DFT results

PET-OMat-S (machine-learned potential) run on ZrCu₂Ni₂Ga (space group Imm2, orthorhombic), biaxially strained by -1% in the (001) plane finished: lowest zone-center optical phonon frequency (negative if imaginary) = 50.98 1/cm
DFT-r2SCAN run on InSb (space group Cmcm) finished: lowest zone-center optical phonon frequency (negative if imaginary) = 16.97 1/cm
PET-OMat-S+D3(BJ) (machine-learned potential) run on Sn₃PtS₆Se₂ (space group P3m1, trigonal), uniaxially strained by +2.4% along [112̄0] finished: lowest zone-center optical phonon frequency (negative if imaginary) = 16.42 1/cm
DFT-r2SCAN run on magnesium metasilicate (MgSiO₃) (space group R32, rhombohedral), pressurized to 6 GPa finished: lowest zone-center optical phonon frequency (negative if imaginary) = 246.5 1/cm, mean κ_lat (T = 300 K) = 23.52 W m-1 K-1, κL perpendicular to c at room temperature = 21.17 W m-1 K-1, κL along the c axis at room temperature = 28.23 W m-1 K-1, average κL at room temperature (isotopically pure) = 23.86 W m-1 K-1; vs expt.: MgSiO3 (enstatite, Pbca) at ambient pressure: thermal conductivity 4.34 W/(m K) (293 K)
DFT-PBEsol run on LaPbSbO6 (space group P312), at 20 GPa finished: lowest zone-center optical phonon frequency (negative if imaginary) = -90.68 1/cm, relative permittivity εr (electronic contribution, averaged over directions) = 4.471, long-wavelength index of refraction (isotropic average) = 2.115, optical birefringence (extraordinary minus ordinary) = -0.148
DFT-r2SCAN run on Lu2O2Te (space group P-3m1), +1% biaxial strain in the (10-10) plane finished: lowest zone-center optical phonon frequency (negative if imaginary) = 96.55 1/cm
MACE-MPA-0 (machine-learned potential) run on RuCuGaAl (space group F-43m) finished: lowest zone-center optical phonon frequency (negative if imaginary) = 135.0 1/cm
DFT-PBEsol run on LaLuPS (space group R3m, rhombohedral) finished: lowest zone-center optical phonon frequency (negative if imaginary) = 105.5 1/cm, ab-plane electron-phonon resistivity at room temperature = 15.28 μΩ cm, phonon-limited resistivity along the c axis at room temperature = 13.95 μΩ cm, electron-phonon coupling strength λ = 0.254, electron mean free path λ (300 K) = 11.57 nm
DFT-HSE06 run on Cs₃Ag₂Cl (space group P4/mmm, tetragonal) finished: lowest zone-center optical phonon frequency (negative if imaginary) = 21.73 1/cm
DFT-PBEsol run on BeCdZn₂O₄ (space group R3m, rhombohedral) finished: lowest zone-center optical phonon frequency (negative if imaginary) = 35.92 1/cm
PET-OMat-S (machine-learned potential) run on AgCd2InSe4 (space group Cm) finished: lowest zone-center optical phonon frequency (negative if imaginary) = 25.75 1/cm
DFT-r2SCAN run on silica (SiO₂) (space group C222₁, orthorhombic), +4.5% strain along [001], no Poisson relaxation (remark: doubtful: the cell's symmetry or starting geometry may have kept it from a lower structure) finished: lowest zone-center optical phonon frequency (negative if imaginary) = 19.74 1/cm, relative permittivity εr (electronic contribution, averaged over directions) = 2.104; vs expt.: unstrained SiO2 (amorphous): electronic permittivity 2.13 (293 K, square of refractive index)
HISS run on VSnO₂ (space group R3̄m, rhombohedral) finished: lowest zone-center optical phonon frequency (negative if imaginary) = 63.18 1/cm
BEEF-vdW run on Ba₂HfPdO₆ (space group Fm3̄m, cubic) finished: lowest zone-center optical phonon frequency (negative if imaginary) = 98.93 1/cm
DFT-PBEsol run on lanthanum oxybromide (LaOBr) (space group P4/nmm, tetragonal) finished: lowest zone-center optical phonon frequency (negative if imaginary) = 92.45 1/cm
SevenNet-0 (machine-learned potential) run on Si2Ge3C (space group Imm2) (remark: doubtful: it relaxed to a cell whose proportions differ from the given one's by over 8%) finished: lowest zone-center optical phonon frequency (negative if imaginary) = 101.6 1/cm